Compound, Symmetry, Case, Method, Ir isomer shift relative to Ir metal [mm/s]
IrNi6Pt, "P4/mmm, #123", iridium-193 Mössbauer spectra, r2SCAN, 0.69